DFT results

| Compound | Space group | Functional | Result |
|---|---|---|---|
| Cu2HgSnS4 | I-42m | HISS | conventional cell volume (Z = 2) 340.8 Å³ |
| Y3SbBi2 | P-3m1 | HSE06 | unit cell volume (6 atoms) 184.7 Å³ |
| NbRuCoAl9 | R3 | PET-OMat-S (machine-learned potential) | unit-cell volume (hexagonal axes) 544.8 Å³; number of atoms in the cell 36 |
| RbInS2 | I4/mcm | r2SCAN+rVV10 | volume of the conventional unit cell 428.5 Å³; number of formula units Z 4 |
| GeNb3C3Sn | Amm2 | GGA-PBEsol | cell volume 265.1 Å³; number of formula units Z 2 |
| LaYPS | R3m | MACE-MPA-0 (machine-learned potential) | unit-cell volume (hexagonal axes, 12 atoms) 290.7 Å³ |
| Co3Al4 | R-3m | r2SCAN+rVV10 | volume of the unit cell (hexagonal axes, 21 atoms) 264.7 Å³ |
| TlCu3S2 | R-3m | HSE06 | volume of the conventional unit cell (hexagonal axes) 463.0 Å³; number of atoms in the cell 18 |
| Sr2F3Cl | R3m | PBEsol+D3(BJ) | unit cell volume (hexagonal axes, 18 atoms) 346.0 Å³ |
| FrCsAgGaF6 | F-43m | GGA-PBEsol | volume of the conventional unit cell 682.4 Å³; number of formula units Z 4 |
| MgCu5S3Te3 | P3m1 | MACE-MPA-0 (machine-learned potential) | unit cell volume (Z = 1) 267.8 Å³ |
| BaPd2GeSe4 | I-42m | r2SCAN+rVV10 | volume of the conventional unit cell 386.7 Å³; number of atoms in the cell 16 |